{"compound": "monoclinic neodymium(III) tungstate", "space_group": "No. 15", "lab value": "density = 7030 kg/m³, formation enthalpy = -4580.6 kJ/mol", "method": "r²SCAN", "remark": "4f levels left out", "ΔE_hull [meV per atom]": 0.0, "D_calc [g cm⁻³]": 6.91, "ΔEf with SOC [eV per atom]": -2.821}
{"compound": "orthorhombic K₃LuB₂₄ (potassium lutetium boride)", "space_group": "No. 38", "method": "r²SCAN", "Lu 5d partial density of states at the Fermi level per eV per Lu atom": 0.025, "Lu 4f partial density of states at the Fermi level per eV per Lu atom": 0.00, "B 2p partial density of states at the Fermi level per eV per B atom": 0.10}
{"compound": "cubic ZnSe (110) with a tetragonal MnO₂ (110) overlayer", "method": "r2SCAN+rVV10", "interfacial work of separation [J/m2]": 0.447, "minimum interfacial distance [Å]": 1.98, "interfacial dipole energy [eV]": 1.29}
{"compound": "cubic Ni-In compound Ni₃In", "space_group": "No. 221", "system": "under uniaxial strain of -1.2% in the [001] direction", "method": "HSE", "frequency of the lowest Γ-point optical mode (negative values denote imaginary frequencies) [cm^-1]": 146.0}
{"compound": "hexagonal La2O3", "space_group": "P-3m1", "system": "Ge on La's site next to interstitial H", "method": "r²SCAN", "remark": "the host may rearrange around Ge_La–H_i(-2)", "Eb (Ge_{La}′ + Hᵢ′ → (Ge_{La}–Hᵢ)′′, positive if bound) [eV]": 0.21}
{"compound": "orthorhombic InAlN₂ (indium aluminum nitride)", "space_group": "No. 26", "system": "Sn_{In} center, atomic chemical potentials pinned by the products of host decomposition", "method": "r2SCAN with HSE06 band edges", "defect formation energy at the valence band maximum (q = +1) [eV]": -1.62, "defect formation energy at the valence band maximum (q = 0) [eV]": 0.86}
{"compound": "hexagonal La-Ag-Al-Sn compound La₃AgAl₃Sn₂", "space_group": "No. 189", "method": "r²SCAN", "E_f [eV per atom]": -0.59}
{"compound": "Ca8Pd2Sn", "space_group": "C2/m", "method": "r²SCAN", "ρλ product along the least favorable axis [×10⁻¹⁶ Ω m²]": 48.7}
{"compound": "MoSeS on MoTeSe", "method": "r2SCAN+rVV10", "interface binding energy [meV/Å^2]": 17.47, "interlayer spacing [Å]": 3.417, "interface dipole potential step [eV]": 0.05}
{"compound": "tetragonal Hf₂GaSb₃ (hafnium gallium antimonide)", "space_group": "No. 115", "method": "r²SCAN", "critical temperature for superconductivity with Coulomb parameter μ* = 0.10 [K]": 0.87, "critical temperature for superconductivity with Coulomb parameter μ* = 0.16 [K]": 0.16}
{"compound": "CaYCo4P4", "space_group": "P4/mmm", "method": "r²SCAN", "magnetic moment per atom [μ_B/atom]": 0.31}
{"compound": "trigonal MnO₆PtTe", "space_group": "No. 163", "method": "r2SCAN+U", "shear modulus [GPa]": 63.0, "tensile modulus [GPa]": 163, "Poisson's ratio (μ)": 0.30, "D_calc [g cm⁻³]": 7.38, "bulk modulus B [GPa]": 121, "AU": 0.77}
{"compound": "triclinic LiMoS₂ (lithium molybdenum sulfide)", "space_group": "No. 2", "system": "p-type carriers", "method": "HSE06 with spin–orbit coupling", "maximum PF/τ at room temperature [×10¹⁰ W/(m K² s)]": 12, "maximum PF/τ at 600 K [×10¹⁰ W/(m K² s)]": 20, "maximum PF/τ at 900 K [×10¹⁰ W/(m K² s)]": 25}
{"compound": "orthorhombic Pd-Au-Zn compound PdAu₂Zn₈", "space_group": "No. 44", "method": "r²SCAN", "intensity reflection coefficient at 450 nm [%]": 70, "intensity reflection coefficient at 550 nm [%]": 69, "intensity reflection coefficient at 633 nm [%]": 70, "intensity reflection coefficient at 650 nm [%]": 70}
{"compound": "tetragonal YNi₂Si₂ (yttrium nickel silicide)", "space_group": "No. 129", "method": "r²SCAN", "volume-normalized absorption cross section of a small nanosphere in water (400–700 nm) [μm²/μm³]": 20, "volume-normalized absorption cross section of a small nanosphere in water (700–1350 nm) [μm²/μm³]": 7.5}
{"compound": "tetragonal W-Rh compound W₂Rh", "space_group": "No. 139", "method": "r²SCAN", "average Bader charge of W [e]": 0.36, "average Bader charge of Rh [e]": -0.72}
{"compound": "monoclinic FeC₆O₄Cl₂·3H₂O", "space_group": "No. 15", "method": "r2SCAN+U+rVV10", "effective density of states for holes at room temperature [cm^-3]": 5.1e+20, "valence-band separation Ev1 − Ev2 within the VBM spin channel [eV]": 0.00, "separation of the valence-band edges of the two spin channels [eV]": 0.61}
{"compound": "tetragonal WRu₅Si₄ (tungsten ruthenium silicide)", "space_group": "No. 123", "method": "r²SCAN", "dNN(Ru–Si) [Å]": 2.45, "dNN(W–Ru) [Å]": 2.78}
{"compound": "rhombohedral Ge₃Se₄Sn", "space_group": "No. 160", "method": "r2SCAN+rVV10", "magnetic moment per atom [μ_B/atom]": 0.00}
{"compound": "glassy In0.1429Ga0.1429Zn0.1429O0.5714", "system": "nickel dopant on a gallium site", "method": "HSE", "remark": "this method failed its lab check; a learned potential made the glass", "standard deviation of the (0/-1) trap level above EV among sites [eV]": 0.25}
{"compound": "trigonal Tl₂PdPt₃S₆ (thallium palladium platinum sulfide)", "space_group": "No. 164", "method": "r2SCAN with spin–orbit coupling", "r²SCAN bandgap including SOC [eV]": 0.42}
{"compound": "monoclinic SSiTe", "space_group": "No. 14", "method": "HSE", "E_f [eV per atom]": -0.41}
{"compound": "CuInSiTe3Se", "space_group": "P1", "method": "GGA-PBEsol", "frequency of the lowest Γ-point optical mode (negative values denote imaginary frequencies) [cm^-1]": 54.34}
{"compound": "monoclinic Br₃Eu₅O₁₀Se₂", "space_group": "No. 12", "method": "r²SCAN", "remark": "One compound that might be among its lowest competing phases, Eu2O2(SeO3) (structure by analogy, space group Aem2, with 32 atoms in its primitive cell), went uncalculated, so the energy above the hull may be too low", "ΔE_hull [meV per atom]": 0.0}
{"compound": "ZnSeS (74.5% S)", "space_group": "No. 216", "system": "randomly mixed alloy", "method": "HSE", "computed band gap in the presence of spin-orbit coupling [eV]": 2.99, "computed bandgap bowing coefficient b [eV]": 0.44, "optical bowing coefficient including spin–orbit interaction [eV]": 0.51}
{"compound": "monoclinic Cs₅NaBr₆ (cesium sodium bromide)", "space_group": "No. 12", "method": "r2SCAN+rVV10", "average Bader charge of Cs [e]": 0.83, "average Bader charge of Na [e]": 0.90, "average Bader charge of Br [e]": -0.84}
{"compound": "monoclinic Ag₂CdS₃SeSi", "space_group": "No. 8", "method": "r²SCAN", "remark": "signs depend on the cell's orientation", "nonlinear optical coefficient d31 [pm/V]": 11.1, "nonlinear optical coefficient d32 [pm/V]": -6.16, "nonlinear optical coefficient d13 [pm/V]": 5.46, "nonlinear optical coefficient d11 [pm/V]": 3.26, "nonlinear optical coefficient d33 [pm/V]": 1.31, "nonlinear optical coefficient d12 [pm/V]": 1.29}
{"compound": "La2TiP2N6", "space_group": "R-3m", "method": "r²SCAN", "effective mass of holes in the a–b plane [m₀]": 0.78, "hole mass parallel to the c-axis [m₀]": 0.44}
{"compound": "PtSTe on InSe", "method": "r2SCAN+rVV10", "interface binding energy [meV/Å^2]": 13.0, "interlayer spacing [Å]": 3.70, "interface dipole potential step [eV]": -0.0589}
{"compound": "K3Lu(BO3)2", "space_group": "Pnnm", "method": "r²SCAN", "dNN(B–O) [Å]": 1.38, "dNN(Lu–O) [Å]": 2.21, "dNN(K–O) [Å]": 2.72}
{"compound": "trigonal I₂Sr₂Te", "space_group": "No. 164", "method": "r2SCAN+D3(BJ)", "me* [m₀]": 0.50}
{"compound": "hexagonal CsIrS₂ (cesium iridium sulfide)", "space_group": "No. 194", "system": "(11-20) slab, film 5.6 angstroms in thickness", "method": "r²SCAN", "average distance from each atom to its closest neighbor [Å]": 2.600, "film thickness measured between the outermost atomic centers [Å]": 5.312, "min. internuclear distance [Å]": 2.289}